DFT results

BaYCuSe<sub>3</sub> (space group Cmcm), mobile holes (h⁺); r2SCAN + spin-orbit coupling (remark: The undoped crystal's own electrons and holes change the coefficient by 10 μV/K or more up to 10¹⁸ per cm³ at 900 K, and the second set's often at heavier doping and lower temperature too. Those values hang on the gap, and on giving electrons and holes the same relaxation time. r2SCAN usually makes a gap too narrow. HSE06 gives these bands a gap of 1.68 eV); Seebeck coefficient S at T = 900 K and doping concentration 1e+18 cm⁻³ 652 μV K⁻¹; Seebeck coefficient S at T = 900 K and doping concentration 1e+19 cm⁻³ 465 μV K⁻¹; Seebeck coefficient S at T = 900 K and doping concentration 1e+20 cm⁻³ 276 μV K⁻¹; Seebeck coefficient S at T = 900 K and doping concentration 1e+21 cm⁻³ 122 μV K⁻¹
BiGaSe<sub>3</sub> (space group Ama2), mobile holes (h⁺); r2SCAN + spin-orbit coupling (remark: The undoped crystal's own electrons and holes change the coefficient by 10 μV/K or more up to 10¹⁸ per cm³ at 900 K, and the second set's often at heavier doping and lower temperature too. Those values hang on the gap, and on giving electrons and holes the same relaxation time. r2SCAN usually makes a gap too narrow. HSE06 gives these bands a gap of 1.48 eV); Seebeck coefficient S at T = 900 K and doping concentration 1e+18 cm⁻³ 720 μV K⁻¹; Seebeck coefficient S at T = 900 K and doping concentration 1e+19 cm⁻³ 547 μV K⁻¹; Seebeck coefficient S at T = 900 K and doping concentration 1e+20 cm⁻³ 350 μV K⁻¹; Seebeck coefficient S at T = 900 K and doping concentration 1e+21 cm⁻³ 160 μV K⁻¹
ZnInAlO4 (space group Cmcm), electrons; HSE06 + spin-orbit coupling; Seebeck coefficient S at T = 900 K and doping concentration 1e+18 cm⁻³ -479 μV K⁻¹; Seebeck coefficient S at T = 900 K and doping concentration 1e+19 cm⁻³ -284 μV K⁻¹; Seebeck coefficient S at T = 900 K and doping concentration 1e+20 cm⁻³ -114 μV K⁻¹
ZnInAlSe<sub>4</sub> (space group I-4), mobile holes (h⁺); r2SCAN + spin-orbit coupling; Seebeck coefficient S at T = 900 K and doping concentration 1e+18 cm⁻³ 755 μV K⁻¹; Seebeck coefficient S at T = 900 K and doping concentration 1e+19 cm⁻³ 557 μV K⁻¹; Seebeck coefficient S at T = 900 K and doping concentration 1e+20 cm⁻³ 363 μV K⁻¹; Seebeck coefficient S at T = 900 K and doping concentration 1e+21 cm⁻³ 185 μV K⁻¹
MgBeSe<sub>2</sub> (space group I-42d), mobile holes (h⁺); r2SCAN + spin-orbit coupling; Seebeck coefficient S at T = 900 K and doping concentration 1e+18 cm⁻³ 717 μV K⁻¹; Seebeck coefficient S at T = 900 K and doping concentration 1e+19 cm⁻³ 519 μV K⁻¹; Seebeck coefficient S at T = 900 K and doping concentration 1e+20 cm⁻³ 325 μV K⁻¹; Seebeck coefficient S at T = 900 K and doping concentration 1e+21 cm⁻³ 151 μV K⁻¹
PbUO<sub>4</sub> (space group Pbcm), mobile holes (h⁺); HSE06 + spin-orbit coupling; Seebeck coefficient S at T = 900 K and doping concentration 1e+18 cm⁻³ 624 μV K⁻¹; Seebeck coefficient S at T = 900 K and doping concentration 1e+19 cm⁻³ 426 μV K⁻¹; Seebeck coefficient S at T = 900 K and doping concentration 1e+20 cm⁻³ 233 μV K⁻¹; Seebeck coefficient S at T = 900 K and doping concentration 1e+21 cm⁻³ 73 μV K⁻¹
AgZnAsS<sub>3</sub> (space group Cc), electron carriers; r2SCAN + spin-orbit coupling; Seebeck coefficient S at T = 900 K and doping concentration 1e+18 cm⁻³ -746 μV K⁻¹; Seebeck coefficient S at T = 900 K and doping concentration 1e+19 cm⁻³ -548 μV K⁻¹; Seebeck coefficient S at T = 900 K and doping concentration 1e+20 cm⁻³ -352 μV K⁻¹; Seebeck coefficient S at T = 900 K and doping concentration 1e+21 cm⁻³ -168 μV K⁻¹
ZrCuSiAs-type LaZnAsO, electron carriers; r2SCAN + spin-orbit coupling (remark: The undoped crystal's own electrons and holes change the coefficient by 10 μV/K or more up to 10¹⁸ per cm³ at 900 K, and the second set's often at heavier doping and lower temperature too. Those values hang on the gap, and on giving electrons and holes the same relaxation time. r2SCAN usually makes a gap too narrow. HSE06 gives these bands a gap of 1.21 eV); Seebeck coefficient S at T = 900 K and doping concentration 1e+18 cm⁻³ -424 μV K⁻¹; Seebeck coefficient S at T = 900 K and doping concentration 1e+19 cm⁻³ -307 μV K⁻¹; Seebeck coefficient S at T = 900 K and doping concentration 1e+20 cm⁻³ -135 μV K⁻¹